Computed values

DFT-LDA gives CuBi [No. 166] a cell volume (hexagonal axes, 6 atoms) of 123.3 Å³ and a volume per atom of 20.54 Å³.
GGA-PBE gives VAl3O6 [R3] a unit-cell volume (hexagonal axes, Z = 3) of 275.2 Å³.
r²SCAN gives CaCu$_{2}$Ga$_{2}$ [No. 139] a cell volume (10 atoms) of 176.1 Å³ and a volume per atom of 17.61 Å³.
GGA-PBEsol gives K$_{2}$AgRhF$_{6}$ [No. 225] a unit cell volume of 628.8 Å³ and a number of atoms in the cell of 40.